| Compound | Symmetry | Method | V/N [Å³/atom] |
|---|---|---|---|
| BeHgCuTe3 | Imm2 | GGA-PBEsol | 26.4 |
| C14H14O3P2S | P-1 | r2SCAN+rVV10 | 10.2 |